Simulation summary

Al2Si2O7 [C2/c], (11-1) surface, top layer 2 O, then AlO | DFT (r2SCAN) | offset of the empty surface band minimum below the bulk CBM 0.54 eV | mean of the two principal surface stresses (tension positive) 4.8 N/m
LiEu2Pd4Si3 [P-4m2] | DFT (r2SCAN) | shortest Pd–Si bond length 2.43 Å | shortest Li–Pd bond length 2.49 Å | shortest Eu–Pd bond length 3.22 Å
ZnSc4N3 [P63/mmc] | hybrid DFT (HSE06) | computed energy gap 0.00 eV
SrCd2PtPb [I4mm], in the unit cell of SrMg2PtPb | MACE-MPA-0 (machine-learned potential) (remark: doubtful: it relaxed to a cell whose proportions differ from the given one's by over 8%) | lowest ω_opt(Γ) (< 0 if imaginary) 49.79 1/cm
Cs3Sm3NpS8 [R-3m] | r2SCAN+rVV10 (remark: 4f levels left out) | ΔE_hull 0.0 meV atom⁻¹ | theoretical density 4.71 g/cm³ | total magnetic moment without the 4f contribution 0.00 μB per formula unit
amorphous Al29Hf9.2O61.8 | DFT (r2SCAN) (remark: a learned potential made the glass) | ε_s 11.007
amorphous Hf19.5Sc9La7.6O63.9 | r2SCAN+rVV10 (remark: a learned potential made the glass) | mass per unit volume 7.54 g/cm³
TaIr3 on CdTe(001) | r2SCAN with HSE06 band edges (remark: this method failed its lab check) | electron injection barrier 0.59 eV | hole injection barrier 0.65 eV
ZnSiSe3 [R-3] | DD-RSH-CAM | computed lowest direct band-gap energy E_dir 1.983 eV
Li2GeS3 [Cmc21] | DFT (r2SCAN) | r²SCAN bandgap excluding SOC 2.82 eV
Na3TlTh2Te6 [C2/m] | r2SCAN+rVV10 | volume 34.0 Å3/atom
Ca3Fe2W2O12 [R3m] | r2SCAN+U | modulus of the Fe atomic spin moment with SO coupling 3.97 Bohr magnetons